According to HSE06, Sr3(AsO4)2 (R-3m) has a Young's modulus in HSE06 of 101 GPa, a shear modulus of 39 GPa, a bulk modulus of 86.4 GPa and a shear modulus of the softest plane and direction of 30.0 GPa.